Gd₃(BO₃)S₃ in P1̄, triclinic, (001) face, S termination above S and Gd
functional: r2SCAN
outer atoms move out from slab middle (S): 0.05 Å

Zr₄CuO₂ in Cmcm, orthorhombic, (001) face, half a plane of Zr termination above O
functional: r2SCAN
outer atoms move out from slab middle (Zr): -0.31 Å

MnRh5Al4 in P4/mmm, (110) surface, ending in MnRh5Al4 over MnRh5Al4
functional: r2SCAN
outer atoms move out from slab middle (Rh): -0.09 Å
outer atoms move out from slab middle (Mn): 0.10 Å
outer atoms move out from slab middle (Al): 0.02 Å

dichromium carbide in Pbcn, orthorhombic, (023) face, Cr₂C termination above Cr₂C
functional: r2SCAN
outer atoms move out from slab middle (Cr): -0.04 Å

Li₃Sr₂NbN₄ in Pnnm, orthorhombic, (001) face, Li₂SrN₂ termination above Li₂Sr₂Nb₂N₄
functional: r2SCAN
outer atoms move out from slab middle (N): -0.40 Å
outer atoms move out from slab middle (Sr): 0.28 Å
outer atoms move out from slab middle (Li): -0.27 Å

La₃TiBi₅ in P6₃/mcm, hexagonal, (0001) face, half a plane of TiBi₂ termination above La₃Bi₃
functional: r²SCAN+rVV10
outer atoms move out from slab middle (Ti): -0.58 Å
outer atoms move out from slab middle (Bi): -0.08 Å

BaAg2CuV2O8 in P-1, (001) surface, ending in half a plane of Cu over O, O, Ag, O, V, O and Ba
functional: r2SCAN
outer atoms move out from slab middle (Cu): -0.71 Å

K2PdBr4 in P4/mmm, (110) surface, ending in half a plane of K over Br
functional: r²SCAN+rVV10
outer atoms move out from slab middle (K): -0.36 Å